Calculated properties

Compound  Space group  System  Method  Remark  Result
Ba1 Cl8 Ge1 Pb2  P2/m, No. 10  -  r2SCAN shifted to the HSE06 gap + SOC  -  refractive index at long wavelengths 2.07; electronic permittivity 4.29; refractive index at 589 nm 2.15; birefringence at long wavelengths 0.047; birefringence at 589 nm 0.051; Abbe number 18
F8 Ge1 Sr2  C2/m, No. 12  -  HSE06  -  theoretical least direct gap 7.71 eV; theoretical band gap with spin-orbit coupling 7.71 eV
amorphous Si4N2O5  -  Pt_Si defect, average over sites  HSE06  this method missed its lab check in oxides; a learned potential made the glass; HSE06 spreads holes too much in silica; only 3 of 6 sites gave a value; often inside a band  vertical level above valence band (charge 0 to +1) -0.70 eV; vertical level below conduction band (charge 0 to +1) 6.14 eV
tetragonal MgGeAs2(001)/tetragonal MgSiAs2(001) stack, coincidence cell 2  -  -  r2SCAN+rVV10  -  work of separation 2.44 J/m²; shortest distance across 2.35 Å
Ce1 Mg1 Zn2  Fm-3m, No. 225  -  r²SCAN  -  plasma frequency 4.51 eV; rms Fermi velocity 4.94 ×10⁵ m/s; resistivity times mean free path 13.8 ×10⁻¹⁶ Ω m²; spin polarisation of current -36 %
Sc1 Ti3 Zn4  P4/mmm, No. 123  -  r²SCAN  -  shear modulus 53.2 GPa; Young's modulus 136 GPa; Poisson ratio 0.28; density 5.77 g/cm³; hydrostatic bulk modulus 104 GPa; universal anisotropy index 3.4
Hg1 V1  P21/m, No. 11  -  PBEsol+DMFT  -  largest lasting moment of a d shell in the paramagnet 0.534 μB; largest instantaneous moment of a d shell 2.007 μB; mass enhancement of the quasiparticles 1.537
Ag2OF2  C2/m  -  r²SCAN  -  elastic constant (C11) 47.9 GPa; elastic constant (C12) 23.7 GPa; elastic constant (C13) 25.5 GPa; elastic constant (C22) 43.7 GPa; elastic constant (C23) 42.0 GPa; elastic constant (C33) 48.6 GPa
Ag1 Al1 P2 S6  Fdd2, No. 43  Se_S defect, 16b lattice site, (x, y, z) = (0.02, 0.24, 0.5), growth limit where this defect forms most easily  r2SCAN with HSE06 band edges  further charges may be stable  formation energy with Fermi level in mid gap 0.04 eV
B1 Ba2 Br1 O3  P-3m1, No. 164  N_O defect, in the growth limit that most favours this defect  r2SCAN with HSE06 band edges  -  formation energy with Fermi level in mid gap 1.82 eV
Ge3 P4  P-43m, No. 215  at 600 kelvin  r²SCAN  -  lattice thermal conductivity 12 W/(m K); isotopically pure lattice thermal conductivity 13 W/(m K); lattice thermal conductivity in 100 nm grains 7.3 W/(m K); lattice thermal diffusivity 6.0 mm²/s; isochoric heat capacity 1.97 MJ/(m³ K); heat capacity weighted anharmonic linewidth percent of frequency 0.72
Hf3 N2 O3  Cm, No. 8  at 300 kelvin  r²SCAN  -  lattice thermal conductivity (a) 11 W/(m K); lattice thermal conductivity (b) 16 W/(m K); lattice thermal conductivity (c) 17 W/(m K)
orthorhombic GeS  Pnma  interstitial H  r2SCAN+rVV10 with HSE06 band edges  further charges may be stable  transition level above valence band (+1/-1) 1.02 eV; transition level below conduction band (+1/-1) 0.67 eV
RuSbAs  Pmn21  -  r²SCAN  signs depend on the cell's orientation  second-harmonic coefficient (d33) 225 pm/V; second-harmonic coefficient (d31) 120 pm/V; second-harmonic coefficient (d32) 40.4 pm/V
Al2 C4 Ti3 W3  P3m1, No. 156  -0.8% strain applied along the [0001] axis  r²SCAN  -  mean transverse strain 0.206 %
Cu2 Rb2 S1 Se1  Amm2, No. 38  -  HSE06  -  theoretical band gap 2.63 eV
Cu1 In1 Pt2  P4/mmm, No. 123  -  r2SCAN + SOC  The undoped crystal's own electrons and holes change the coefficient by 10 μV/K or more up to 10²¹ per cm³ at 300 K, up to 10²¹ at 600 K and up to 10²¹ at 900 K, and the second set's often at heavier doping and lower temperature too. Those values hang on the overlap, and on giving electrons and holes the same relaxation time  undoped carriers of each sign (300 K) 2.4e+21 per cm³; undoped carriers of each sign (600 K) 2.5e+21 per cm³; undoped carriers of each sign (900 K) 2.6e+21 per cm³
ordered RbI0.6Br0.4  C2/m, No. 12  -  r2SCAN+rVV10  -  field gradient Vzz (Br) -1.13 ×10²¹ V/m²; field gradient's asymmetry (Br) 0.46; quadrupole coupling size (Br) 8.44 MHz; highest NQR line (Br) 4.37 MHz
F3 In2  C2/m, No. 12  -  r2SCAN + SOC  -  undoped conductivity over relaxation time (best conducting, 600 K) 3.7e-05 ×10¹⁸ per Ω m s; undoped conductivity over relaxation time (best conducting, 900 K) 0.0042 ×10¹⁸ per Ω m s; undoped conductivity over relaxation time (second, 600 K) 1.5e-05 ×10¹⁸ per Ω m s; undoped conductivity over relaxation time (second, 900 K) 0.0018 ×10¹⁸ per Ω m s; undoped conductivity over relaxation time (third, 600 K) 1.1e-05 ×10¹⁸ per Ω m s; undoped conductivity over relaxation time (third, 900 K) 0.0011 ×10¹⁸ per Ω m s
TaMnIr2  I4/mmm  -  r²SCAN  -  mean Bader basin volume (Ta) 12.1 Å³; mean Bader basin volume (Mn) 10.0 Å³; mean Bader basin volume (Ir) 19.1 Å³
K1 Lu1 S2  R-3m, No. 166  at 600 kelvin  r²SCAN  -  lattice thermal conductivity (a) 2.8 W/(m K); lattice thermal conductivity (b) 2.8 W/(m K); lattice thermal conductivity (c) 1.4 W/(m K)
Ag1 O1 Te1  P1, No. 1  -  PBEsol  doubtful  mean electronic relative permittivity 11.28; long-wavelength refractive index (mean over directions) 3.359
Ag2 Al4 La3  C2/m, No. 12  -  r²SCAN  -  elastic constant (C44) 43.6 GPa; elastic constant (C55) 29.3 GPa; elastic constant (C66) 44.7 GPa; elastic constant (C15) -11.0 GPa; elastic constant (C25) 0.8 GPa; elastic constant (C35) -14.2 GPa
Mo1 N3 W2  P-62m, No. 189  -  r²SCAN  -  magnetic moment 0.00 μB per atom
Pd4 Si1  Cmmm, No. 65  (0 0 1) surface plane, terminated by 2 Pd over Pd2Si  r²SCAN  -  work function 4.39 eV
P63/mmc Cr2AlC(0001) on P21/m PbTi3O7(001)  -  -  r2SCAN+rVV10 with HSE06 band edges  this method failed a lab check: a barrier's change between two metals on one substrate  electron barrier 0.59 eV; hole barrier 2.69 eV
Cs2 I6 Se1  Fm-3m, No. 225  -  r2SCAN+rVV10  -  energy above hull 0.0 meV/atom; cohesive energy 2.29 eV/atom; density 4.89 g/cm³; formation energy with spin-orbit coupling -0.846 eV/atom
stannite Cu2CdGeTe4  -  -  r2SCAN+rVV10  -  rms displacement at 298 K (Cu, c) 0.140 Å; rms displacement at 298 K (Cu, perpendicular to c) 0.133 Å; rms displacement at 298 K (Cd, c) 0.140 Å; rms displacement at 298 K (Cd, perpendicular to c) 0.134 Å; rms displacement at 298 K (Ge, c) 0.100 Å; rms displacement at 298 K (Ge, perpendicular to c) 0.106 Å
La1 Mo1 O6 Sc1  P312, No. 149  -  r²SCAN  -  nearest neighbours (Mo–O) 1.92 Å; nearest neighbours (Sc–O) 2.08 Å; nearest neighbours (La–O) 2.45 Å
Mg1 O5 V2  Cmcm, No. 63  -  r2SCAN+U  -  electron effective mass 5.70 electron masses
Mg1 Na2 Sn1 Te4  C2, No. 5  -  Boltzmann equation in r2SCAN+rVV10  -  mean width of the phonons, as a share of their frequency, in r2SCAN with dispersion forces at 300 K 10.8 %
Cd2 Lu1 O6 Sb1  C2/m, No. 12  at the lattice parameters of Ca2LuSbO6  r²SCAN  -  median energy of the optical transitions 8.597 eV